DFT results

DFT (r2SCAN) predicts that the platinum boride Pt2B in #58 has a cell volume (Z = 2) of 78.77 Å³.

SevenNet-0 (machine-learned potential) predicts that NaH6PO6 in P212121 has a cell volume (Z = 4) of 556.5 Å³.

DFT (PBE) gives Ag2CdSiSe4 in #42 a cell volume of 871.6 Å³ and a number of formula units Z of 4.

DFT (PBEsol) predicts that VW8 intermetallic in #139 has a cell volume of 277.2 Å³ and a number of atoms in the cell of 18.